Simulation summary

[r²SCAN, harmonic, at constant volume] YInS3 [P21/m]: harmonic heat capacity CV at 298 K (r2SCAN) = 114.5 J/(mol K)
[PBEsol+DMFT] Fe3SiTe2 [P63/mmc]: Sommerfeld parameter γ = 88.20 mJ/(mol K²)
[r²SCAN] Mg3Ta2Al18 [Fd-3m]: gravimetric heat capacity (T = 300 K) = 0.580 kJ/(kg K), electronic heat capacity = 5 J/(mol K)
[r²SCAN+rVV10] melt-quenched amorphous PbO-Bi2O3-Al2O3-SiO2 (22.8 mol% PbO, 13 mol% Al2O3 and 5.8 mol% Bi2O3, balance SiO2) (remark: a learned potential made the glass): vibrational entropy S_vib at 300 K = 2.26 k_B per atom, zero-point vibrational energy = 86.9 meV per atom
[PBEsol+DMFT] Au2RuBr6 [R-3]: Sommerfeld parameter γ = 31.914 mJ/(mol K²)
[r²SCAN+rVV10] melt-quenched amorphous zinc indium tin oxide (In/(Zn+In+Sn) = 0.34, Sn/(Zn+In+Sn) = 0.21) (remark: a learned potential made the glass): vibrational entropy S_vib at 300 K = 2.68 k_B per atom, zero-point vibrational energy = 60.9 meV per atom
[r²SCAN] AgAu [Pmma]: hull distance = 7 meV per atom, cohesive energy = 3.22 eV/atom, DOS at the Fermi level = 0.25 per eV per atom, unenhanced Sommerfeld coefficient γ = 1.20 mJ/(mol K²), volumetric mass density = 14.53 g/cm³, formation energy per atom including spin-orbit coupling = -0.069 eV/atom [expt.: Ag0.5Au0.5 (alloy, Fm-3m): formation enthalpy = -0.95 kcal/mol (solid solution)]
[r²SCAN] Ag4Au2Sn3 [C2/m]: hull distance = 48 meV per atom, cohesive energy = 3.14 eV/atom, DOS at the Fermi level = 0.28 per eV per atom, unenhanced Sommerfeld coefficient γ = 6.03 mJ/(mol K²), volumetric mass density = 10.42 g/cm³, formation energy per atom including spin-orbit coupling = -0.017 eV/atom
[PBEsol+DMFT] CaNi4Sb2 [R-3m]: Sommerfeld parameter γ = 13.048 mJ/(mol K²)
[r²SCAN] antiperovskite Sc3InN [Pm-3m]: Cp at 300 K = 112.0 J/(mol K), gravimetric heat capacity (T = 300 K) = 0.425 kJ/(kg K), electronic heat capacity = 1.5 J/(mol K)
[r²SCAN] Ba2HfO6Ti [P4mm]: vibrational contribution to the entropy at 50 K = 17 J/(mol K), vibrational contribution to the entropy at 100 K = 64 J/(mol K), vibrational contribution to the entropy at 200 K = 158 J/(mol K), vibrational contribution to the entropy at 298 K = 233 J/(mol K), vibrational contribution to the entropy at 600 K = 388 J/(mol K), vibrational contribution to the entropy at 1000 K = 511 J/(mol K)
[r²SCAN] NiPt2Sc3 [P-3m1]: hull distance = 5 meV per atom, cohesive energy = 5.72 eV/atom, DOS at the Fermi level = 0.58 per eV per atom, unenhanced Sommerfeld coefficient γ = 8.22 mJ/(mol K²), volumetric mass density = 9.46 g/cm³, formation energy per atom including spin-orbit coupling = -1.025 eV/atom
[r²SCAN+rVV10] amorphous Ga12Se74Te14 (remark: a learned potential made the glass): vibrational entropy S_vib at 300 K = 5.28 k_B per atom, zero-point vibrational energy = 24.1 meV per atom
[PBEsol+DMFT] Pt4Si5V [P3m1]: Sommerfeld parameter γ = 9.91 mJ/(mol K²)
[r²SCAN] Ba4CuO12Sb3 [Im-3m]: hull distance = 2 meV per atom, cohesive energy = 4.90 eV/atom, DOS at the Fermi level = 0.11 per eV per atom, unenhanced Sommerfeld coefficient γ = 5.2 mJ/(mol K²), volumetric mass density = 6.90 g/cm³, formation energy per atom including spin-orbit coupling = -2.207 eV/atom
[PBEsol] ordered PdAl0.5In1.5 [Pn-3m]: αV/3 (300 K) = 13.27 10⁻⁶/K, Grüneisen parameter at 300 K = 1.962, isobaric heat capacity at 300 K = 74.61 J/(mol K), S at 298.15 K = 119.19 J/(mol K)